Calculations on hexagonal Bi2Ca2In (P63/mmc) with r2SCAN+rVV10 yield a bare Drude plasma energy of 3.75 eV, a smallest principal Drude plasma energy ħω_p of 3.46 eV, a ħω of the lowest plasmon of 12.19 eV, a −Re(ε)/Im(ε) at a wavelength of 633 nm of 0.11, a solar absorptance at zero transmittance of 50 % and a T_lum (film thickness 10 nm) of 32 %.

Calculations on orthorhombic BLa2Pd8 (Amm2) with r2SCAN yield a bare Drude plasma energy of 3.27 eV, a smallest principal Drude plasma energy ħω_p of 2.65 eV, a ħω of the lowest plasmon of 8.96 eV, a −Re(ε)/Im(ε) at a wavelength of 633 nm of 0.06, a solar absorptance at zero transmittance of 43 % and a T_lum (film thickness 10 nm) of 21 %.

With r2SCAN, we obtain for tetragonal LaSSe (I4/mmm) a bare Drude plasma energy of 5.05 eV, a smallest principal Drude plasma energy ħω_p of 0.58 eV, a ħω of the lowest plasmon of 10.79 eV, a solar absorptance at zero transmittance of 49 % and a hyperbolic spectral bandwidth Δ(ħω) of 1.81 eV.

Calculations on Pd6Cu5In (Cmmm) with r2SCAN yield a bare Drude plasma energy of 5.45 eV, a smallest principal Drude plasma energy ħω_p of 5.38 eV, a −Re(ε)/Im(ε) at a wavelength of 633 nm of 0.53, a solar absorptance at zero transmittance of 36 %, a T_lum (film thickness 10 nm) of 27 % and a hyperbolic spectral bandwidth Δ(ħω) of 0.00 eV.

Calculations on rhombohedral AsCCr2 (R-3m) with r2SCAN yield a bare Drude plasma energy of 2.88 eV, a smallest principal Drude plasma energy ħω_p of 1.86 eV, a ħω of the lowest plasmon of 21.55 eV, a solar absorptance at zero transmittance of 45 %, a T_lum (film thickness 10 nm) of 18 % and a hyperbolic spectral bandwidth Δ(ħω) of 0.00 eV.

Calculations on monoclinic Ag2Al4Sr3 (C2/m) with r2SCAN yield a bare Drude plasma energy of 3.23 eV, a smallest principal Drude plasma energy ħω_p of 2.29 eV, a ħω of the lowest plasmon of 10.10 eV, a −Re(ε)/Im(ε) at a wavelength of 633 nm of 0.48, a solar absorptance at zero transmittance of 41 % and a T_lum (film thickness 10 nm) of 37 %.

With r2SCAN, we obtain for tetragonal Co2InTa2 (P4/mbm) a bare Drude plasma energy of 2.33 eV, a smallest principal Drude plasma energy ħω_p of 1.71 eV, a ħω of the lowest plasmon of 18.05 eV, a solar absorptance at zero transmittance of 44 %, a T_lum (film thickness 10 nm) of 15 % and a hyperbolic spectral bandwidth Δ(ħω) of 0.00 eV.

Calculations on ScZr3Ni8 (R3m) with r2SCAN yield a bare Drude plasma energy of 2.96 eV, a smallest principal Drude plasma energy ħω_p of 2.77 eV, a ħω of the lowest plasmon of 15.30 eV, a −Re(ε)/Im(ε) at a wavelength of 633 nm of 0.55, a solar absorptance at zero transmittance of 35 % and a T_lum (film thickness 10 nm) of 21 %.

With r2SCAN, we obtain for orthorhombic As2Cu5Sr (Immm) a bare Drude plasma energy of 4.44 eV, a smallest principal Drude plasma energy ħω_p of 3.88 eV, a ħω of the lowest plasmon of 14.80 eV, a solar absorptance at zero transmittance of 50 %, a T_lum (film thickness 10 nm) of 42 % and a hyperbolic spectral bandwidth Δ(ħω) of 0.00 eV.

With r2SCAN, we obtain for tetragonal In6IrMg2Sc2 (P4/mmm) a bare Drude plasma energy of 4.10 eV, a smallest principal Drude plasma energy ħω_p of 2.88 eV, a ħω of the lowest plasmon of 12.71 eV, a −Re(ε)/Im(ε) at a wavelength of 633 nm of 0.20, a solar absorptance at zero transmittance of 40 % and a T_lum (film thickness 10 nm) of 25 %.

Calculations on LaCoZnGa2 (P4/mmm) with r2SCAN yield a bare Drude plasma energy of 1.53 eV, a smallest principal Drude plasma energy ħω_p of 1.16 eV, a ħω of the lowest plasmon of 13.42 eV, a solar absorptance at zero transmittance of 48 %, a T_lum (film thickness 10 nm) of 24 % and a hyperbolic spectral bandwidth Δ(ħω) of 0.00 eV.

With r2SCAN+rVV10, we obtain for Hf4AsTe5 (C2/m) a bare Drude plasma energy of 2.38 eV, a smallest principal Drude plasma energy ħω_p of 1.26 eV, a ħω of the lowest plasmon of 18.15 eV, a solar absorptance at zero transmittance of 55 %, a T_lum (film thickness 10 nm) of 34 % and a hyperbolic spectral bandwidth Δ(ħω) of 0.31 eV.

Calculations on tetragonal Pd3SrTe (I4mm) with r2SCAN yield a bare Drude plasma energy of 3.44 eV, a ħω of the lowest plasmon of 11.88 eV, a solar absorptance at zero transmittance of 50 %, a T_lum (film thickness 10 nm) of 32 %, a hyperbolic spectral bandwidth Δ(ħω) of 0.00 eV and a mean interband ε″ (800–2500 nm) of 19.

With r2SCAN, we obtain for monoclinic Mg3SrZn2 (C2/m) a bare Drude plasma energy of 4.84 eV, a smallest principal Drude plasma energy ħω_p of 3.96 eV, a ħω of the lowest plasmon of 10.62 eV, a −Re(ε)/Im(ε) at a wavelength of 633 nm of 0.96, a solar absorptance at zero transmittance of 25 % and a T_lum (film thickness 10 nm) of 29 %.

Calculations on tetragonal Cu2GaNi9 (P4/mmm) with r2SCAN yield a bare Drude plasma energy of 5.09 eV, a smallest principal Drude plasma energy ħω_p of 4.94 eV, a −Re(ε)/Im(ε) at a wavelength of 633 nm of 0.57, a solar absorptance at zero transmittance of 30 %, a T_lum (film thickness 10 nm) of 25 % and a hyperbolic spectral bandwidth Δ(ħω) of 0.00 eV.

With r2SCAN, we obtain for Ti4Mo3Zn (Pmmm) a bare Drude plasma energy of 4.84 eV, a smallest principal Drude plasma energy ħω_p of 3.33 eV, a ħω of the lowest plasmon of 12.31 eV, a −Re(ε)/Im(ε) at a wavelength of 633 nm of 0.03, a solar absorptance at zero transmittance of 35 % and a T_lum (film thickness 10 nm) of 17 %.